DFT results

Li2MgSn2Se4 (space group R3m)
functional: HSE06
calculated direct gap E_g^dir: 0.79 eV